HSE06 predicts that TiTa3Nb2C3 (#156) has a computed band gap of 0.0 eV.